Task: estimate the hybrid DFT (HSE06) result for CsRbLi2Br3Cl in Amm2, #38.
Answer: volume per atom 32.5 Å³/atom

Task: estimate the DFT-PBEsol result for B3N2P in I-4m2, #119 (at 12 GPa).
Answer: volume per atom 7.3 Å³/atom